Simulation summary

Task: estimate the HSE06 result for Cu2SnSiP4 in I-4.
Answer: theoretical bandgap energy 0.0 eV